According to DFT-PBE, SrMnF4 in Cmc21 has a net magnetic moment of 0.00 μB per formula unit.
According to r²SCAN+U+rVV10, MnFeO2(OH) in Pbca has a net moment per formula unit of 0.00 μB.
At the DFT-r2SCAN level, Rh4PtCu4Zn7Ge2 in P4/mmm shows a magnetic moment of 0.00 μB/formula unit.
At the PBEsol+U level, SrMn3O4 in Cmmm (remark: another spin order may be lower) shows a M_tot per f.u. of 13.48 Bohr magnetons.
At the r²SCAN+U level, MnNbVO6 in Pca21 shows a total magnetization of 5.00 μB per formula unit.
At the r²SCAN0 level, NaMnF3 in Pnma (remark: in its own antiferromagnetic order) shows a total magnetic moment of 0.00 μB/formula unit.
At the DFT-r2SCAN level, LaOI in R-3m shows a magnetic moment of 0.00 μB per formula unit.
According to r²SCAN+rVV10, Cs2LiGaI6 in Imm2 has a magnetic moment of 0.00 μB per formula unit.
At the DFT-PBEsol level, Ti2Mn4Al3 in P-3m1 (remark: other calculations of this phase find no net moment) shows a net moment per formula unit of 3.00 μB.
According to v2-sregTM, MnPtGe in P63/mmc has a M_tot per f.u. of 3.51 Bohr magnetons.
At the DFT-r2SCAN level, Ta2V3Ge in Cmcm shows a total magnetic moment of 0.00 μB per formula unit.
According to WC, Co3Cu in P-6m2 (remark: another spin order may be lower) has a net magnetic moment of 4.64 μB per formula unit.
At the DFT-r2SCAN level, Sc3GeTe2 in R-3m shows a M_tot per f.u. of 0.00 Bohr magnetons.
At the DFT-r2SCAN level, SiF4 in Pbcn shows a magnetic moment of 0.00 μB per formula unit.
According to r²SCAN+U, Ta2VO6 in P42/mnm has a magnetic moment of 0.00 μB/formula unit.
At the r²SCAN+rVV10 level, NiRuTaTe2 in P21/m shows a total magnetization of 0.00 μB per formula unit.
At the DFT-r2SCAN level, La6TlPb in Fm-3m shows a magnetic moment of 1.86 μB/formula unit.
According to vdW-DF2, CoV in Pm-3m has a total magnetic moment per formula unit of 1.90 μB.
According to DFT-r2SCAN, spinel CuV2S4 has a total spin moment of 3.00 μB per formula unit.
At the DFT-r2SCAN level, Ba3Sr2Ta4O15 in P-3m1 shows a magnetic moment per formula unit of 0.00 μB.
According to DFT-r2SCAN, NaCaErF6 in P3 (remark: 4f moments left out) has a total magnetic moment per formula unit of 0.00 μB.
According to DFT-r2SCAN, CsN3S3 in R3m has a magnetic moment per formula unit of 0.00 μB.
According to DFT-r2SCAN, IrF4 in Fdd2 has a net moment of 1.0 μB/formula unit.
According to DFT-r2SCAN, YCoSi2 in Immm has a total magnetic moment per formula unit of 0.00 μB.